DFT results

[r2SCAN] tetragonal Mn₂InGe in No. 123 (remark: doubtful: it relaxed to a cell whose proportions differ from the given one's by over 8%): elastic tensor component C12 = 31.03 GPa, elastic tensor component C13 = 30.99 GPa, elastic tensor component C33 = 105.2 GPa, elastic tensor component C44 = 3.08 GPa, highest spin magnetic moment among all atomic sites = 3.895 μB, isotropic Poisson ratio (VRH) = 0.394
[PBEsol] tetragonal MnPdNi₂ in No. 123: elastic tensor component C12 = 148.9 GPa, elastic tensor component C13 = 153.7 GPa, elastic tensor component C33 = 266.6 GPa, elastic tensor component C44 = 134.9 GPa, highest spin magnetic moment among all atomic sites = 3.376 μB, isotropic Poisson ratio (VRH) = 0.286
[PBEsol] cubic CrAu₃ in No. 221: elastic tensor component C12 = 147.4 GPa, elastic tensor component C44 = 39.51 GPa, highest spin magnetic moment among all atomic sites = 3.684 μB, isotropic Poisson ratio (VRH) = 0.418, longitudinal sound speed in the polycrystalline material = 3.468 km/s, polycrystalline transverse sound velocity = 1.302 km/s